DFT results

Th2Ag (I4/mcm), (321) surface / r²SCAN+rVV10 / surface energy: 1.42 J/m2
Ba3Ag3Sn8 (C2/m) / r²SCAN / formation energy: -0.38 eV/atom